When a (001) slab of CaPr2Te4 (I-42d, No. 122) is calculated with band alignment in G0W0 (on r2SCAN's bands) (remark: about 0.5 eV more on a face of like energy; 4f levels left out), the CBO vs rutile TiO2 (G0W0, most stable facet) is 1.53 eV.